We ran DFT-r2SCAN on K3Li2TlF9 (space group P-3m1) and found that its Li–F nearest-neighbor distance is 1.94 angstrom, its Tl–F nearest-neighbor distance is 2.15 angstrom and its K–F nearest-neighbor distance is 2.79 angstrom.
We ran DFT-PBEsol on TiNiSi₄ (space group C2/m) and found that its average volume per atom is 14 Å3/atom.
We ran DFT-r2SCAN on CrNi₁₄As (space group P4/mmm) and found that its magnetic moment per atom is 0.3 μB/atom.
We ran DFT-r2SCAN on ordered Ba₀.₅Sr₀.₅La₂O₄ (space group Pmc2₁) and found that its energy above the hull (EAH) is 24 meV atom⁻¹, its atomization energy per atom is 6.45 eV atom⁻¹ and its theoretical density is 6.22 g/cm3.
When CuP₄Se₄I (space group Cmce) is calculated with r²SCAN+rVV10, the c-axis hole effective mass is 0.59 m_e, the m_h* (∥ a) is 1.2 m_e and the b-axis hole mass m_h,b is 3.1 m_e.
When a (100)-oriented surface of Pb₃(PO₄)₂ (space group C2/c) is calculated with DFT-r2SCAN, the surface EA (semi-local DFT) is 1.76 eV and the surface ionization energy (IE) calculated with a semilocal XC functional is 5.93 eV.
When n-type carriers in Ba(PF₆)F (space group P-1) is calculated with HSE06 with spin–orbit coupling, the S (300 K, doping 1e+18 cm⁻³) is -427 μV K⁻¹, the S (300 K, doping 1e+19 cm⁻³) is -235 μV K⁻¹ and the S (300 K, doping 1e+20 cm⁻³) is -81 μV K⁻¹.
When a Fe atom occupying a Mg lattice site (Fe_Mg) in MgZn₂S₃ (space group Imm2) is calculated with r²SCAN with HSE06 band edges, the emission bandwidth at room temperature for electron capture by a center of charge +1 is 0.32 eV.
When Sr₃AuAl₃Si₂ (space group P-62m) is calculated with DFT-r2SCAN, the Al quadrupolar coupling constant C_Q (absolute value) is 4.18 MHz, the Al NQR frequency ν_NQR (highest line) is 1.24 MHz, the principal component of the electric field gradient at the silicon site is -6.15 ×10²¹ V/m² and the (V_xx − V_yy)/V_zz at the Si site is 0.00.
When Ti₆NbZn₅ (space group Cmmm) is calculated with DFT-r2SCAN (remark: metallic, and in good metals electrons carry most of the heat), the B/G ratio is 3.96, the longitudinal wave speed c_L is 5.11 km/s, the speed of sound (transverse waves) is 2.22 km/s, the average sound speed v_avg is 2.51 km/s, the Debye temperature T_D is 298 K and the κ_ph,min is 0.85 W m⁻¹ K⁻¹.
We ran DFT-PBEsol on Ti₈In (space group I4/mmm) and found that its average volume per atom is 17 Å3/atom.
When a Ta atom occupying a vanadium lattice site (Ta_V) in MgV₂Ga₄ (space group I4/mmm) (on 1 of 8 sublattice sites) is calculated with r²SCAN+D3(BJ) (remark: doubtful: the cells may be in different spin or electronic states, so their differences needn't come from the stated change), the substitutional energy is -1.0 eV.
When Ba₃AlN₃ (space group P6₃/m) (600 K) is calculated with DFT-r2SCAN, the Λ_median of heat-carrying phonons is 11 nm, the median group velocity v_g of the heat carriers is 1.9 km/s and the median phonon lifetime (heat-carrying modes) is 6.0 ps.
When an atomically thin sheet of ScSbSe₃ (-0.8% in-plane biaxial strain) is calculated with DFT-HSE06 (remark: doubtful), the conduction band minimum below the vacuum level is 4.9 eV.
We ran DFT-r2SCAN on ordered Ba₁.₅Sr₀.₅BiInS₅ (space group Cm) and found that its hole effective mass m_h* harmonically averaged over directions is 0.793 m_e, its highest Γ-point phonon frequency of the simulation cell is 344.7 cm⁻¹ and its Ba₂BiInS₅–Sr₂BiInS₅ mixing energy (Cmc21 endmembers as reference) is 0.401 meV atom⁻¹.
We ran DFT-r2SCAN on RbAsO₂ (space group Pbcm) and found that its m_h* (∥ a) is 3.5 m_e, its c-axis hole effective mass is 5.9 m_e and its b-axis hole mass m_h,b is 8.0 m_e.
We ran HSE06@PBE on Ga2Al4P3As3 (space group Pm) (-1.5% biaxial strain in the (001) plane, other dimensions held) and found that its calculated lowest direct bandgap is 1.950 eV.
When α-cristobalite SiO₂ (+2% biaxial strain parallel to (100)) is calculated with non-SCC DFTB (tight binding), the energy relative to the unstrained structure is 1.609 meV atom⁻¹ and the average in-plane stress (σ_xx + σ_yy)/2 (tensile > 0) is 0.957 GPa.
When CaB₂C₂ (space group P4/mbm) is calculated with DFT-r2SCAN, the B 2p PDOS per atom integrated over occupied states is 2.3, the C 2p PDOS per atom integrated over occupied states is 3.6 and the occupied C 2p band center relative to the Fermi level is -3.83 eV.
When ordered ZnSe₀.₂₅S₀.₅Te₀.₂₅ (space group Cm) (uniaxial strain ε = +2.4% along [100]) is calculated with PET-OMat-S (machine-learned potential), the lowest optical-branch frequency at the BZ center (negative for an imaginary mode) is 45.34 cm⁻¹.
We ran DFT-r2SCAN on Pt₃In₂As (space group Cmcm) and found that its L* is 80, its a* is 2, its CIELAB yellow-blue coordinate b* is 6 and its C*_ab is 6.
We ran evGW0@PBEsol on WMoAs2Br2 (space group P3m1) and found that its calculated VBM–CBM gap is 0.9 eV.
When GdAlO₃(001) with a Ta₂O₅(100) overlayer is calculated with r²SCAN+rVV10, the work of separation per unit area is 1.31 J m-2, the shortest distance across the interface is 1.99 angstrom and the interface dipole is 0.91 eV.
We ran DFT-r2SCAN on Na₄NiCr₃Se₈ (space group R-3m) and found that its magnetic moment per atom is 0.5 μB/atom.